crystal, space group, case, method, remark, elastic stiffness constant C12 [GPa], elastic stiffness constant C13 [GPa], elastic stiffness constant C33 [GPa], elastic stiffness constant C44 [GPa], highest spin moment of any atom [μ_B], Poisson's ratio (Hill)
TiFeNi2, I4/mmm, on the lattice of TiFePt2, DFT-PBEsol, doubtful, 50.71, 43.79, 144.9, 63.76, 2.570, 0.212
MnFeAl2, "P4/mmm, #123", -, DFT-PBEsol, -, 101.2, 130.3, 236.4, 143.0, 2.182, 0.240